Computed values

TaPd₆Pt in I4/mmm by r²SCAN -> N(EF) with SOC 0.40 per eV per atom
Ni₄Pt₅Ag in P4/mmm by r²SCAN -> N(EF) with SOC 0.87 per eV per atom
Hf₂BSb in P6₃/mmc by r²SCAN -> N(EF) with SOC 0.47 per eV per atom
L10 AgAu in P4/mmm by r²SCAN -> N(EF) with SOC 0.26 per eV per atom
PdAuSn₆ in C2/m by r²SCAN -> N(EF) with SOC 0.51 per eV per atom
Sc₅AuAl₄ in P4/mmm by r²SCAN -> N(EF) with SOC 0.49 per eV per atom
BaPt₂Al in R-3m by r²SCAN -> N(EF) with SOC 0.41 per eV per atom
Hf4AuAlC2 in P-6m2 by r²SCAN -> N(EF) with SOC 0.57 per eV per atom
HfZrTa₂Si₂ in I4mm by r²SCAN -> N(EF) with SOC 0.41 per eV per atom, E_coh with spin-orbit coupling 6.72 eV/atom
L12 TaIr₃ by r²SCAN -> N(EF) with SOC 0.29 per eV per atom, E_coh with spin-orbit coupling 7.42 eV/atom
Cd₅TeS₄ in P3m1 by r²SCAN+rVV10 -> N(EF) with SOC 0.003 per eV per atom
Pd8GaSb2 in Immm by r²SCAN -> N(EF) with SOC 0.31 per eV per atom